compound & space group & system & functional & computed band gap [eV] \\
\hline
KCuPtS$_3$ & #162 & - & hybrid DFT (HSE06) & 1.57 \\
Zn8TeSe7 & F-43m & - & hybrid DFT (HSE06) & 2.13 \\
ordered Sc$_{0.75}$In$_{0.25}$N & #221 & -1% (001) biaxial strain & LAK & 0.99 \\
PdAuF$_5$ & #2 & - & GW (G0W0 from r²SCAN) & 1.67 \\